DFT results

Within r2SCAN+U+rVV10, nickel trifluoride (NiF3) (P2/m) is found to have a μ_0M_s of 0.44 T.
SrAu6Si (R-3m) was studied in r²SCAN, where its strontium electric field gradient (V_zz) equals -3.73 ×10²¹ V/m², its EFG asymmetry parameter η at the Sr site equals 0.00, its Sr NQCC (absolute value) equals 27.5 MHz, its highest Sr NQR frequency equals 4.58 MHz, its silicon electric field gradient (V_zz) equals 4.81 ×10²¹ V/m² and its EFG asymmetry parameter η at the Si site equals 0.00.
K3CaIr2O9 (P6_3/mmc) was studied in r²SCAN, where its Bader volume averaged over K sites equals 18.9 Å³, its Bader volume averaged over Ca sites equals 11.3 Å³, its Bader volume averaged over Ir sites equals 10.5 Å³ and its Bader volume averaged over O sites equals 14.9 Å³.
Within r2SCAN+rVV10 shifted to the HSE06 gap, rubidium tetrachloropalladate (Rb2PdCl4) (P4/mmm) is found to have a direct optical absorption onset E_onset at 1 μm⁻¹ of 4.52 eV, a calculated offset of the absorption onset above the band gap of 1.28 eV, a direct optical absorption onset E_onset at 10 μm⁻¹ of 4.87 eV, a direct-transition absorption coefficient α(589 nm) of 0.00 per μm and a photovoltaic efficiency limit of a 0.5 μm film from direct optical transitions of 0.1 %.
Within perturbation theory (r2SCAN), Cu2MgSiSe4 (I-42m) is found to have an electronic contribution to the dielectric constant as entered in AMSET of 7.2.
Y3In (P6_3/mmc) was studied in r²SCAN, where its number of electrons per f.u. not assigned to any atom equals 0.27.
BePbZn2S4 (I-42m) (on the lattice of BeHgZn2S4) was studied in PET-OMat-S (machine-learned potential), where its frequency of the lowest Γ-point optical mode (negative values denote imaginary frequencies) equals 30.91 cm⁻¹.
In5Ga2P7 (I-4m2) was studied in GGA-PBEsol, where its Voigt–Reuss–Hill shear modulus equals 36.31 GPa, its Hill-averaged Young's modulus equals 93.04 GPa, its elastic constant C11 equals 126.2 GPa, its elastic constant C12 equals 30.62 GPa and its elastic constant C13 equals 55.00 GPa.